First-principles data

1. La₆SbAs₃Se₂ (space group C2), using the Y₆SbAs₃Se₂ cell parameters: PBEsol lowest optical phonon at the zone centre (negative if imaginary) 72.21 cm⁻¹
2. La₈Sb₅Se (space group I4̄), 121Sb Mössbauer parameters: r2SCAN+rVV10 mean isomer shift against InSb 1.31 mm/s
3. Zn₂Ba₂GeSi (space group P6̄m2): r2SCAN shear modulus 33.9 GPa, Young's modulus 82.0 GPa, Poisson ratio 0.21, density 5.14 g/cm³, hydrostatic bulk modulus 46.8 GPa, universal anisotropy index 0.11
4. Zn₃Co (space group I4/mmm): r2SCAN density 8.33 g/cm³, energy above competing phases 34 meV/atom, cohesive energy 2.32 eV/atom, states at Fermi level 0.13 per eV per atom
5. CrCs₂Se₂S (space group C2/c): r2SCAN+rVV10 quadrupole coupling size (Cr) 21.0 MHz, highest NQR line (Cr) 10.5 MHz, field gradient Vzz (Se) 8.50 ×10²¹ V/m², field gradient's asymmetry (Se) 0.48, field gradient Vzz (S) -7.05 ×10²¹ V/m², field gradient's asymmetry (S) 0.22
6. Ca6PtP2 (space group P-62m): r2SCAN+rVV10 interband ε2 (3 eV) 6.6, interband ε2 (5 eV) 7.8
7. BaSb (space group P6̄m2), absolute temperature 300 K: r2SCAN+rVV10 median free path (heat carriers) 21 nm, median speed (heat carriers) 1.6 km/s, median lifetime (heat carriers) 12 ps
8. BiCu₂O₆As (space group Pnma): r2SCAN mean electron mass 14.00 m_e